K5LiPb3I12 [P2/m, No. 10]; HSEsol; formation energy -1.19 eV/atom
Sc4HfTaCo6 [I4/mmm, No. 139]; PBEsol; formation energy -0.35 eV/atom
Fe6Co [I4/mmm]; r2SCAN; formation energy -0.08 eV/atom
In3TeSeS [P3m1, No. 156]; rev-vdW-DF2; formation energy -0.41 eV/atom
Ag3Si2 [R-3m, No. 166]; MS-PBEl; formation energy 0.27 eV/atom
Zr3O [P-31m, No. 162]; r2SCAN; formation energy -1.47 eV/atom
GaAl4 [I4/m, No. 87]; r2SCAN; formation energy 0.05 eV/atom
Ti6O [P-31m, No. 162]; r2SCAN; formation energy -0.88 eV/atom
C7H15NO4 [P2_1, No. 4]; r2SCAN+rVV10; formation energy -0.44 eV/atom
Rb2AuIBr6 [P2_1/c, No. 14]; r2SCAN+rVV10; formation energy -0.94 eV/atom
InAu2Bi [Pm, No. 6]; r2SCAN (remark: doubtful: it relaxed to a cell whose proportions differ from the given one's by over 8%); formation energy -0.11 eV/atom
LaMgZnNbN4 [Cc]; r2SCAN; formation energy -1.02 eV/atom
YGaMoO6 [P-31c, No. 163]; r2SCAN; formation energy -2.57 eV/atom
Y6BTe5 [C2/m, No. 12]; r2SCAN+rVV10; formation energy -1.45 eV/atom
SrPdAuSn2 [I-4m2, No. 119]; r2SCAN; formation energy -0.63 eV/atom
spinel cobalt chromite [Fd-3m, No. 227]; rev-vdW-DF2; formation energy -1.78 eV/atom [lab value: formation enthalpy = -1438 kJ/mol (298 K)]